{"formula": "K6Pb2O5", "sg": "P-1", "xc": "r2SCAN", "total magnetic moment per formula unit [μB]": 0.00}
{"formula": "cubic SrZrO3", "sg": "Pm-3m", "xc": "r2SCAN+rVV10", "total magnetic moment [μB per formula unit]": 0.00}
{"formula": "rhombohedral As1 B3 S2", "sg": "R3m", "xc": "r2SCAN", "net magnetic moment [μB/formula unit]": 0.00}
{"formula": "monoclinic Au1 Cr1 Te4", "sg": "P2/m", "xc": "PBEsol", "magnetic moment [μB per formula unit]": 0.00}